DFT results

intermetallic IrPdIn2 in P4/mmm, no. 123 was studied in r²SCAN, where its total magnetic moment equals 0.00 μB/formula unit. Within PBE, Fe3Ca4B2C3 in C2/m, no. 12 (remark: another spin order may be lower) is found to have a total magnetic moment of 5.72 μB/formula unit.